First-principles data

cubic LaS (100) on top of cubic PtP2 (100) by r2SCAN+rVV10 with HSE06 band edges (remark: this method failed a lab check: a barrier's change between two metals on one substrate) -> n-type Schottky barrier 1.32 eV, p-type Schottky barrier 0.440 eV
α-Al (100) on top of chalcopyrite-type CuPN2 (101) by r2SCAN+rVV10 with HSE06 band edges (remark: this method failed a lab check: a barrier's change between two metals on one substrate) -> n-type Schottky barrier 1.97 eV, p-type Schottky barrier 1.32 eV
ZrO2 (001) (tetragonal zirconia structure)–Co (0001) interface by r2SCAN+rVV10 with HSE06 band edges -> n-type Schottky barrier 1.31 eV
W5Si3 on Si(111), with segregated Ag by r2SCAN with HSE06 band edges (remark: this method failed its lab check) -> n-type Schottky barrier 0.53 eV, p-type Schottky barrier 0.59 eV